Simulation summary

Q: What does DFT (r2SCAN) give for Na₁₄Al₄O₁₃ (#14)?
A: The density of states effective mass for electrons is 0.44 m₀, the NC (300 K) is 7.4e+18 cm^-3, the energy difference between the first and second conduction bands is 0.06 eV, the mh* is 13 m₀, the DOS effective mass m*_DOS (holes) is 15 m₀ and the NV (300 K) is 1.5e+21 cm^-3.

Q: What does r²SCAN+rVV10 give for CsSbH₂Br₈ (#2)?
A: The density of states effective mass for electrons is 6.3 m₀, the NC (300 K) is 3.9e+20 cm^-3, the energy difference between the first and second conduction bands is 3.12 eV, the mh* is 2.2 m₀, the DOS effective mass m*_DOS (holes) is 5.1 m₀ and the NV (300 K) is 2.9e+20 cm^-3.

Q: What does r²SCAN+U+rVV10 give for LiTlFeBr₄ (#82)?
A: The density of states effective mass for electrons is 13 m₀, the NC (300 K) is 1.2e+21 cm^-3, the energy of the next same-spin conduction band above the lowest conduction band is 0.17 eV, the mh* is 1.1 m₀, the DOS effective mass m*_DOS (holes) is 1.1 m₀ and the NV (300 K) is 2.8e+19 cm^-3.

Q: What does DFT (r2SCAN) give for Bi₂In₄S₉ (#165)?
A: The density of states effective mass for electrons is 1.0 m₀, the NC (300 K) is 2.5e+19 cm^-3, the energy difference between the first and second conduction bands is 0.00 eV, the mh* is 1.5 m₀, the DOS effective mass m*_DOS (holes) is 4.8 m₀ and the NV (300 K) is 2.6e+20 cm^-3.

Task: estimate the DFT (r2SCAN) result for CuInHfS₃ (#63).
Answer: density of states effective mass for electrons 1.1 m₀, NC (300 K) 2.8e+19 cm^-3, energy difference between the first and second conduction bands 0.05 eV, mh* 0.63 m₀, DOS effective mass m*_DOS (holes) 1.1 m₀ and NV (300 K) 2.9e+19 cm^-3

Q: What does DFT (r2SCAN) give for PrAs2 (P21/c)?
A: The density of states effective mass for electrons is 0.97 m₀, the NC (300 K) is 2.4e+19 cm^-3, the energy difference between the first and second conduction bands is 0.00 eV, the mh* is 0.38 m₀, the DOS effective mass m*_DOS (holes) is 0.71 m₀ and the NV (300 K) is 1.5e+19 cm^-3.

Q: What does DFT (r2SCAN) give for LaCu2CmO4 (P-3m1)?
A: The density of states effective mass for electrons is 2.4 m₀, the NC (300 K) is 9.5e+19 cm^-3, the energy of the next same-spin conduction band above the lowest conduction band is 0.00 eV, the mh* is 17 m₀, the DOS effective mass m*_DOS (holes) is 11 m₀ and the NV (300 K) is 9.6e+20 cm^-3.

Task: estimate the DFT (r2SCAN) result for SrHf₇O₁₅ (#1).
Answer: density of states effective mass for electrons 4.9 m₀, NC (300 K) 2.7e+20 cm^-3, energy difference between the first and second conduction bands 0.16 eV, mh* 6.7 m₀, DOS effective mass m*_DOS (holes) 6.0 m₀ and NV (300 K) 3.6e+20 cm^-3

Q: What does r²SCAN+U give for CsMnPO₃F₃ (#4)?
A: The density of states effective mass for electrons is 15 m₀, the NC (300 K) is 1.5e+21 cm^-3, the energy of the next same-spin conduction band above the lowest conduction band is 0.03 eV, the mh* is 10 m₀, the DOS effective mass m*_DOS (holes) is 8.6 m₀ and the NV (300 K) is 6.3e+20 cm^-3.

Q: What does DFT (r2SCAN) give for Sr₂MgSnO₅ (#36)?
A: The density of states effective mass for electrons is 0.36 m₀, the NC (300 K) is 5.5e+18 cm^-3, the energy difference between the first and second conduction bands is 0.94 eV, the mh* is 3.8 m₀, the DOS effective mass m*_DOS (holes) is 3.5 m₀ and the NV (300 K) is 1.6e+20 cm^-3.

Task: estimate the r²SCAN+rVV10 result for SrGeSe₂ (#31).
Answer: density of states effective mass for electrons 1.9 m₀, NC (300 K) 6.7e+19 cm^-3, energy difference between the first and second conduction bands 0.14 eV, mh* 0.72 m₀, DOS effective mass m*_DOS (holes) 2.2 m₀ and NV (300 K) 8.3e+19 cm^-3

Task: estimate the r²SCAN+U result for Rb3CrF6 (Fm-3m).
Answer: density of states effective mass for electrons 6.3 m₀, NC (300 K) 3.9e+20 cm^-3, energy of the next same-spin conduction band above the lowest conduction band 0.00 eV, E_CBM(opposite spin) − E_CBM 0.56 eV, mh* 41 m₀ and DOS effective mass m*_DOS (holes) 32 m₀